Simulation summary

PBEsol+D3 gives La<sub>3</sub>Au<sub>3</sub>SbP<sub>2</sub>H<sub>3</sub> [No. 146] a formation energy per atom of -0.9 eV per atom.